Simulation summary

Sr2Ag4ZnSn3 in P-4m2
functional: r2SCAN meta-GGA
Sn 5p PDOS per atom integrated over occupied states: 3.6
normalized first moment of the occupied Sn 5p projected density of states about E_F: -2.30 eV

cubic In2O3(100)/tetragonal PtS(101) heterostructure
functional: r2SCAN+rVV10 with HSE06 band edges
valence band offset E_v(film) − E_v(substrate): -2.30 eV
conduction band offset E_c(film) − E_c(substrate): -1.26 eV